According to HSE06, Rh2PdZn3 (P4/mmm) has a density of states within about 0.2 eV of the Fermi level of 0.290 states/eV per atom, a shear modulus (Hill average) of 74.51 GPa, a Young's modulus (Hill average) of 195.0 GPa, an elastic constant C11 of 238.0 GPa, an elastic constant C12 of 137.8 GPa and an elastic constant C13 of 135.2 GPa.
According to r2SCAN+D4, CuO$_4$Sr$_2$Zn (P4/mmm) (ε$_{biax}$ = -1% in the (001) plane) has a density of states within about 0.2 eV of the Fermi level of 0.095 states/eV per atom, an energy relative to the unstrained cell of 2.216 meV/atom and a mean in-plane stress, positive in tension of -2.317 GPa.
According to PBEsol, Rb2NbCl6 (Fm-3m) (on the lattice of Rb2NbBr6) has a density of states within about 0.2 eV of the Fermi level of 1.301 states/eV per atom, a shear modulus (Hill average) of 2.93 GPa, a Young's modulus (Hill average) of 7.02 GPa, an elastic constant C11 of 7.97 GPa, an elastic constant C12 of 1.87 GPa and an elastic constant C44 of 2.84 GPa.
According to SCAN, Al$_5$TaTi$_4$ (P4/mmm) has a density of states within about 0.2 eV of the Fermi level of 0.704 states/eV per atom.
At the optB86b-vdW level, NiCrSb2 (P63/mmc) (on the lattice of NiWSb2) shows a density of states within about 0.2 eV of the Fermi level of 0.688 states/eV per atom, a spin polarisation near the Fermi level of -11.09 % and a largest spin moment on one atom of 2.809 μB.
At the PBEsol level, HfOTi$_2$ (Cmmm) shows a density of states within about 0.2 eV of the Fermi level of 0.513 states/eV per atom, a mean Fermi velocity of 3.305 10⁵ m/s, a shear modulus (Hill average) of 100.2 GPa, a Young's modulus (Hill average) of 249.2 GPa, a Poisson's ratio (Hill average) of 0.243 and a longitudinal speed of sound in a polycrystal of 5.892 km/s.
At the PBEsol level, NiO$_6$Sm$_2$Zn (C2/m) shows a density of states within about 0.2 eV of the Fermi level of 1.320 states/eV per atom, a spin polarisation near the Fermi level of 99.97 % and a largest spin moment on one atom of 4.959 μB.
At the r2SCAN+SOC level, Mo$_3$NbTi$_2$ (Amm2) shows a density of states within about 0.2 eV of the Fermi level of 1.183 states/eV per atom.